First-principles data

With DFT-r2SCAN, we obtain for LiNb8O10 [Pmmm] a volume of the conventional unit cell (19 atoms) of 223.4 Å³.